According to r2SCAN, W2Nb5 (space group R-3m, No. 166) has a lowest optical phonon frequency at Γ (imaginary shown as negative) of 127.1 1/cm.
At the PBEsol level, BaAu2Ga2 (space group I4/mmm, No. 139) (+0.75% [001] uniaxial strain) shows a lowest optical phonon frequency at Γ (imaginary shown as negative) of 58.80 1/cm.
At the PET-OMat-S (machine-learned potential) level, ScGaAl2N4 (space group Pmm2, No. 25) shows a lowest optical phonon frequency at Γ (imaginary shown as negative) of 151.6 1/cm.
According to HSE06, BaSrAsI (space group R3m, No. 160) (+1.6% biaxial strain parallel to (11-20)) has a lowest optical phonon frequency at Γ (imaginary shown as negative) of 43.60 1/cm.
At the LDA level, rhombohedral As (-2% [11-20] uniaxial strain) shows a lowest optical phonon frequency at Γ (imaginary shown as negative) of 147.9 1/cm.
According to EAM (force field), L12 TiCo3 (space group Pm-3m) has a lowest optical phonon frequency at Γ (imaginary shown as negative) of 175.6 1/cm.
According to MACE-MPA-0 (machine-learned potential), InGa5As6 (space group P31m, No. 157) (-1.5% [11-20] uniaxial strain) has a lowest optical phonon frequency at Γ (imaginary shown as negative) of 54.87 1/cm.
At the HSE06 level, Mg2BN2Cl (space group C2/c, No. 15) shows a lowest optical phonon frequency at Γ (imaginary shown as negative) of 64.12 1/cm.
According to r2SCAN, InMnVF6 (space group P312, No. 149) (remark: doubtful: the run may have ended in a false, metastable or unconverged electronic or spin state) has a lowest optical phonon frequency at Γ (imaginary shown as negative) of -573.4 1/cm.
According to HSE06, zircon-type LuVO4 (space group I4_1/amd, No. 141) (+2.4% biaxial strain parallel to (001)) has a lowest optical phonon frequency at Γ (imaginary shown as negative) of 99.43 1/cm.
At the r2SCAN level, Al7Sn3 (space group C2/m, No. 12) shows a lowest optical phonon frequency at Γ (imaginary shown as negative) of 33.09 1/cm.
According to PET-OMAD-S (machine-learned potential), WSi (space group P4/nmm, No. 129) (+1% [100] uniaxial strain) has a lowest optical phonon frequency at Γ (imaginary shown as negative) of 161.4 1/cm.
According to PET-OMat-S (machine-learned potential), NiSnSb (space group F-43m, No. 216) has a lowest optical phonon frequency at Γ (imaginary shown as negative) of 121.0 1/cm.
At the rigid-ion Morse (force field) level, rutile SnO2 (space group P4_2/mnm, No. 136) (-2.4% biaxial strain parallel to (100)) shows a lowest optical phonon frequency at Γ (imaginary shown as negative) of 168.7 1/cm.
At the optB88-vdW level, Cu2O (space group Fm-3m, No. 225) shows a lowest optical phonon frequency at Γ (imaginary shown as negative) of -318.1 1/cm.
According to r2SCAN, ordered ZnS0.5Se0.5 (space group I-42d, No. 122) (+0.5% biaxial strain parallel to (110)) has a lowest optical phonon frequency at Γ (imaginary shown as negative) of 80.03 1/cm.
According to SevenNet-l3i5 (machine-learned potential), Y2Cu6B (space group Fm-3m, No. 225) has a lowest optical phonon frequency at Γ (imaginary shown as negative) of -46.47 1/cm.
According to r2SCAN, NiAs-type VS (space group P63/mmc) has a lowest optical phonon frequency at Γ (imaginary shown as negative) of 192.9 1/cm.
At the PET-MAD-S 1.6 (machine-learned potential) level, Rb2NaInF6 (space group I4/m) (remark: doubtful) shows a lowest optical phonon frequency at Γ (imaginary shown as negative) of 27.80 1/cm.
According to PBEsol, YMn2Ga2C (space group P4/mmm, No. 123) (-3% [100] uniaxial strain) has a lowest optical phonon frequency at Γ (imaginary shown as negative) of 136.6 1/cm.
According to PET-MAD-S 1.6 (machine-learned potential), ordered Ir3Si0.5Ge0.5 (space group I-42m, No. 121) has a lowest optical phonon frequency at Γ (imaginary shown as negative) of 45.23 1/cm.
According to PBEsol, spinel Mg2GeO4 (external pressure of 6 GPa) has a lowest optical phonon frequency at Γ (imaginary shown as negative) of 210.3 1/cm, a lattice thermal conductivity (κxx + κyy + κzz)/3 at 300 K of 42.32 W/mK and a direction-averaged lattice contribution to the thermal conductivity at 300 K with every element isotopically pure of 44.59 W/mK.
According to PBEsol, InGa2AlSb4 (space group P3m1, No. 156) has a lowest optical phonon frequency at Γ (imaginary shown as negative) of 29.73 1/cm, a lattice thermal conductivity (κxx + κyy + κzz)/3 at 300 K of 11.60 W/mK, a lattice thermal conductivity κ⊥ (normal to c) at 300 K of 12.95 W/mK and a direction-averaged lattice contribution to the thermal conductivity at 300 K with every element isotopically pure of 11.73 W/mK.
At the r2SCAN+rVV10 level, BiAsSeTe2 (space group R-3m, No. 166) shows a lowest optical phonon frequency at Γ (imaginary shown as negative) of 14.77 1/cm.
According to PBEsol, RbGeP (space group R3m, No. 160) has a lowest optical phonon frequency at Γ (imaginary shown as negative) of 73.39 1/cm.
At the HSE06+D3(BJ) level, Mo3HfS7Te (space group P3m1, No. 156) shows a lowest optical phonon frequency at Γ (imaginary shown as negative) of 21.62 1/cm.
At the HSE06 level, HfAgCu (space group I4mm) shows a lowest optical phonon frequency at Γ (imaginary shown as negative) of 125.0 1/cm.
At the N12 level, Tl3OI (space group Pm-3m) (remark: doubtful) shows a lowest optical phonon frequency at Γ (imaginary shown as negative) of -284.8 1/cm.
According to PBEsol, InPS3Se (space group P1) (+3% uniaxial strain along [001]) has a lowest optical phonon frequency at Γ (imaginary shown as negative) of 61.65 1/cm, an average electronic part of the relative permittivity of 6.393 and a long-wavelength refractive index n∞ averaged over polarisation directions of 2.528.
At the PET-OMat-S (machine-learned potential) level, SrAgBi (space group P63mc) shows a lowest optical phonon frequency at Γ (imaginary shown as negative) of 42.25 1/cm.
According to r2SCAN, GaAl2NP2 (space group P3m1, No. 156) (+0.5% biaxial strain parallel to (0001)) has a lowest optical phonon frequency at Γ (imaginary shown as negative) of 90.71 1/cm.
At the HSE06 level, MoPd4 (space group I4/m, No. 87) (+3% biaxial strain parallel to (001)) shows a lowest optical phonon frequency at Γ (imaginary shown as negative) of 134.9 1/cm.